1. TbHoO2(OH)2 (space group Pm): r²SCAN electron density of states mass 0.47 m_e, effective density of conduction states at 300 K 8e+18 per cm³, distance to the next conduction band 0.53 eV, hole mass 1.7 m_e, hole density of states mass 2.3 m_e, effective density of valence states at 300 K 8.7e+19 per cm³
2. lithium neodymium erbium selenide (Li3NdEr2Se6) (space group C2/m): r²SCAN electron density of states mass 1.2 m_e, effective density of conduction states at 300 K 3.2e+19 per cm³, distance to the next conduction band 0.43 eV, hole mass 0.77 m_e, hole density of states mass 2.1 m_e, effective density of valence states at 300 K 7.4e+19 per cm³
3. MgMn2(BO3)2 (space group R3): r2SCAN+U electron density of states mass 0.31 m_e, effective density of conduction states at 300 K 4.4e+18 per cm³, distance to the next conduction band of its spin 1.52 eV, distance to the conduction bottom of the other spin 0.27 eV, hole mass 5.5 m_e, hole density of states mass 7.7 m_e
4. Cs3ICl2 (space group P-3m1): r2SCAN+rVV10 electron density of states mass 0.40 m_e, effective density of conduction states at 300 K 6.3e+18 per cm³, distance to the next conduction band 1.16 eV, hole mass 5.5 m_e, hole density of states mass 8.2 m_e, effective density of valence states at 300 K 5.9e+20 per cm³
5. tantalum tungsten oxide (Ta2W2O11) (space group R-3m): r2SCAN+rVV10 electron density of states mass 1.4 m_e, effective density of conduction states at 300 K 4.2e+19 per cm³, distance to the next conduction band 0.00 eV, hole mass 3.6 m_e, hole density of states mass 14 m_e, effective density of valence states at 300 K 1.3e+21 per cm³
6. CaPrO(BO3) (space group Pnma): r²SCAN electron density of states mass 0.63 m_e, effective density of conduction states at 300 K 1.3e+19 per cm³, distance to the next conduction band 0.27 eV, hole mass 1.9 m_e, hole density of states mass 2.1 m_e, effective density of valence states at 300 K 7.6e+19 per cm³
7. silver nickel palladium fluoride (Ag2NiPdF6) (space group P-1): r2SCAN+U electron density of states mass 6.1 m_e, effective density of conduction states at 300 K 3.8e+20 per cm³, distance to the next conduction band of its spin 0.05 eV, distance to the conduction bottom of the other spin 0.07 eV, hole mass 5.5 m_e, hole density of states mass 7.4 m_e
8. francium lead chloride (Fr2PbCl6) (space group Fm-3m): r2SCAN+rVV10 electron density of states mass 0.52 m_e, effective density of conduction states at 300 K 9.5e+18 per cm³, distance to the next conduction band 4.93 eV, hole mass 3.0 m_e, hole density of states mass 10 m_e, effective density of valence states at 300 K 8.2e+20 per cm³
9. K2CeSb2S6 (space group C2/m): r2SCAN+rVV10 electron density of states mass 34 m_e, effective density of conduction states at 300 K 4.9e+21 per cm³, distance to the next conduction band 0.09 eV, hole mass 1.3 m_e, hole density of states mass 1.7 m_e, effective density of valence states at 300 K 5.7e+19 per cm³
10. molybdenum oxide (Mo4O11) (space group Pc): r2SCAN+U electron density of states mass 3.0 m_e, effective density of conduction states at 300 K 1.3e+20 per cm³, distance to the next conduction band of its spin 0.00 eV, hole mass 1.6 m_e, hole density of states mass 3.7 m_e, effective density of valence states at 300 K 1.8e+20 per cm³
11. nickel protactinium oxide (NiPa2O6) (space group Pnnm): r2SCAN+U electron density of states mass 24 m_e, effective density of conduction states at 300 K 2.9e+21 per cm³, distance to the next conduction band of its spin 0.00 eV, hole mass 11 m_e, hole density of states mass 13 m_e, effective density of valence states at 300 K 1.2e+21 per cm³
12. potassium beryllium telluride (K2BeTe2) (space group Ibam): r2SCAN+rVV10 electron density of states mass 1.2 m_e, effective density of conduction states at 300 K 3.3e+19 per cm³, distance to the next conduction band 0.61 eV, hole mass 2.0 m_e, hole density of states mass 3.9 m_e, effective density of valence states at 300 K 2e+20 per cm³
13. Dy2O2S (space group P-3m1): r²SCAN electron density of states mass 1.0 m_e, effective density of conduction states at 300 K 2.7e+19 per cm³, distance to the next conduction band 2.24 eV, hole mass 1.1 m_e, hole density of states mass 2.8 m_e, effective density of valence states at 300 K 1.2e+20 per cm³
14. Gd4OsBr4 (space group C2/c): r2SCAN+rVV10 electron density of states mass 2.8 m_e, effective density of conduction states at 300 K 1.2e+20 per cm³, distance to the next conduction band of its spin 0.08 eV, hole mass 1.9 m_e, hole density of states mass 4.4 m_e, effective density of valence states at 300 K 2.3e+20 per cm³
15. mascagnite (ammonium sulfate): r2SCAN+rVV10 electron density of states mass 0.51 m_e, effective density of conduction states at 300 K 9.2e+18 per cm³, distance to the next conduction band 1.27 eV, hole mass 28 m_e, hole density of states mass 20 m_e, effective density of valence states at 300 K 2.3e+21 per cm³
16. sodium calcium mercury antimonide (NaCaHgSb) (space group F-43m): r2SCAN+rVV10 electron density of states mass 0.58 m_e, effective density of conduction states at 300 K 1.1e+19 per cm³, distance to the next conduction band 0.35 eV, hole mass 0.19 m_e, hole density of states mass 0.71 m_e, effective density of valence states at 300 K 1.5e+19 per cm³
17. RbSbP2S6 (space group P2_1): r2SCAN+rVV10 electron density of states mass 2.4 m_e, effective density of conduction states at 300 K 9.6e+19 per cm³, distance to the next conduction band 0.24 eV, hole mass 2.2 m_e, hole density of states mass 2.1 m_e, effective density of valence states at 300 K 7.5e+19 per cm³
18. sodium vanadium selenide (Na3VSe4) (space group P-43m): r2SCAN+rVV10 electron density of states mass 5.6 m_e, effective density of conduction states at 300 K 3.3e+20 per cm³, distance to the next conduction band 0.00 eV, hole mass 4.3 m_e, hole density of states mass 8.0 m_e, effective density of valence states at 300 K 5.7e+20 per cm³
19. CsNpTeSe (space group R3m): r2SCAN+rVV10 electron density of states mass 0.99 m_e, effective density of conduction states at 300 K 2.5e+19 per cm³, distance to the next conduction band of its spin 0.16 eV, hole mass 1.0 m_e, hole density of states mass 3.3 m_e, effective density of valence states at 300 K 1.5e+20 per cm³
20. potassium barium niobium oxide (KBa2Nb3O10) (space group P4/mmm): r²SCAN electron density of states mass 0.88 m_e, effective density of conduction states at 300 K 2.1e+19 per cm³, distance to the next conduction band 0.47 eV, hole mass 2.3 m_e, hole density of states mass 4.2 m_e, effective density of valence states at 300 K 2.2e+20 per cm³
21. Na10YbSn12 (space group I-43m): r²SCAN electron density of states mass 2.8 m_e, effective density of conduction states at 300 K 1.2e+20 per cm³, distance to the next conduction band 0.22 eV, hole density of states mass 47 m_e, effective density of valence states at 300 K 8.2e+21 per cm³, distance to the next valence band 0.01 eV
22. FeTiSbO6 (space group P-31c): r2SCAN+U electron density of states mass 12 m_e, effective density of conduction states at 300 K 1.1e+21 per cm³, distance to the next conduction band of its spin 0.02 eV, hole mass 2.3 m_e, hole density of states mass 8.4 m_e, effective density of valence states at 300 K 6.1e+20 per cm³
23. thallium calcium uranium bromide (TlCaUBr6) (space group P-31c): r2SCAN+U electron density of states mass 2.8 m_e, effective density of conduction states at 300 K 1.2e+20 per cm³, distance to the next conduction band of its spin 0.00 eV, distance to the conduction bottom of the other spin 0.36 eV, hole density of states mass 27 m_e, effective density of valence states at 300 K 3.5e+21 per cm³
24. calcium beryllium arsenide (CaBe2As2) (space group P-3m1): r²SCAN electron density of states mass 2.5 m_e, effective density of conduction states at 300 K 9.8e+19 per cm³, distance to the next conduction band 0.88 eV, hole mass 0.31 m_e, hole density of states mass 0.59 m_e, effective density of valence states at 300 K 1.1e+19 per cm³
25. cesium copper hafnium telluride (Cs3CuHf2Te10) (space group P-1): r2SCAN+rVV10 electron density of states mass 4.3 m_e, effective density of conduction states at 300 K 2.2e+20 per cm³, distance to the next conduction band 0.00 eV, hole mass 3.4 m_e, hole density of states mass 3.9 m_e, effective density of valence states at 300 K 1.9e+20 per cm³
26. calcium tin fluoride (CaSnF6) (space group P312): r²SCAN electron density of states mass 0.73 m_e, effective density of conduction states at 300 K 1.6e+19 per cm³, distance to the next conduction band 3.94 eV, hole mass 36 m_e, hole density of states mass 36 m_e, effective density of valence states at 300 K 5.4e+21 per cm³
27. yttrium scandium oxide (YSc3O6) (space group P2_1/m): r²SCAN electron density of states mass 1.1 m_e, effective density of conduction states at 300 K 3e+19 per cm³, distance to the next conduction band 0.78 eV, hole mass 1.4 m_e, hole density of states mass 1.8 m_e, effective density of valence states at 300 K 6.3e+19 per cm³
28. K2Ca3Si3O10 (space group C2/c): r²SCAN electron density of states mass 0.46 m_e, effective density of conduction states at 300 K 7.9e+18 per cm³, distance to the next conduction band 1.02 eV, hole mass 6.5 m_e, hole density of states mass 8.2 m_e, effective density of valence states at 300 K 5.9e+20 per cm³
29. calcium hexafluorotitanate (space group R-3): r²SCAN electron density of states mass 27 m_e, effective density of conduction states at 300 K 3.4e+21 per cm³, distance to the next conduction band 0.00 eV, hole mass 12 m_e, hole density of states mass 28 m_e, effective density of valence states at 300 K 3.7e+21 per cm³
30. cesium sodium thorium bromide (CsNaThBr6) (space group P-31c): r2SCAN+rVV10 electron density of states mass 33 m_e, effective density of conduction states at 300 K 4.8e+21 per cm³, distance to the next conduction band 0.00 eV, hole mass 13 m_e, hole density of states mass 16 m_e, effective density of valence states at 300 K 1.6e+21 per cm³
31. FeZrSbO6 (space group P312): r2SCAN+U electron density of states mass 5.4 m_e, effective density of conduction states at 300 K 3.1e+20 per cm³, distance to the next conduction band of its spin 0.23 eV, hole mass 3.8 m_e, hole density of states mass 5.0 m_e, effective density of valence states at 300 K 2.8e+20 per cm³
32. rubidium technetium oxide (Rb2TcO4) (space group Pnma): r²SCAN electron density of states mass 3.5 m_e, effective density of conduction states at 300 K 1.7e+20 per cm³, distance to the next conduction band of its spin 0.00 eV, distance to the conduction bottom of the other spin 0.42 eV, hole mass 5.3 m_e, hole density of states mass 3.5 m_e